[the learned potential PET-MAD, at its own relaxed structure and not DFT's] BeK5O3I (Ima2, orthorhombic): formation energy predicted by a machine-learning potential = -1.704 eV atom⁻¹, energy relative to competing phases (MLIP) = 62 meV per atom
[r²SCAN+rVV10] FeTiAs (P4/nmm, tetragonal), non-spin-polarized: ρ = 7.26 g/cc, E_coh = 4.86 eV atom⁻¹, electronic DOS g(EF) = 0.92 per eV per atom
[r²SCAN+U] Fe2KF6 (Imm2, orthorhombic): ρ = 3.43 g/cc, decomposition energy (negative if stable) = 13 meV per atom
[r²SCAN+rVV10] ScNaI3 (P6_322, hexagonal): ρ = 4.28 g/cc, decomposition energy (negative if stable) = 43 meV per atom, E_coh = 3.27 eV atom⁻¹, electronic DOS g(EF) = 0.41 per eV per atom
[PBEsol] beta-molybdenum diboride, ε_biax = +1.5% in the (0001) plane: cell length a = 3.045 Å, c-axis length = 20.65 Å, ρ = 7.066 g/cc, avg. NN distance rNN = 1.945 Å, shortest Mo–neighbor distance in the first coordination shell = 2.209 Å, largest Mo–ligand distance in the first coordination shell = 2.360 Å; vs measured: unstrained MoB2 (R-3m): a = 3.015, c = 20.971 Å; unstrained MoB2 (rhomb, R-3m): density = 7.12 g/cm³
[r²SCAN+rVV10, with polar phonons by Feynman's polaron] In2BaTe4 (I-4, tetragonal): large-polaron mass m_pol (electrons) = 0.296 m_e, phonon-renormalized hole mass (Fröhlich polaron) = 1.205 m_e
[LDA] rock salt calcium sulfide, at a pressure of 4 GPa: CBM effective mass = 0.35 m_e
[r²SCAN+U] Tl3Cr4O12 (R3) (remark: the magnetic order is undecided): maximum magnetic moment on an individual atom = 2.42 Bohr magnetons, volume magnetization μ0M = 0.11 T, energy advantage of parallel spin alignment over the best alternative arrangement = 0.0 meV per magnetic atom
[HSE06@PBE] ordered GaSe0.25S0.75 (P3m1, trigonal), ε_biax = +1.5% in the (0001) plane: calculated band gap = 1.9 eV
[r²SCAN] BeV2SiO8 (P-4): decomposition energy (negative if stable) = 30 meV per atom
[r²SCAN+rVV10] PbN3Cl (P2_1/m, monoclinic): lowest optical phonon frequency = 35 1/cm, ω_max(Γ) with LO–TO splitting = 2186 1/cm, total hyperbolic bandwidth = 179 1/cm, wavenumber of the lowest infrared-active vibration = 65 1/cm
[the Bethe-Salpeter equation (on r²SCAN's bands)] demicheleite-(Cl) (bismuth sulfochloride): BSE-calculated electron–hole binding energy of the lowest-lying spin-singlet exciton = 0.178 eV, exciton singlet–triplet splitting = 28.1 meV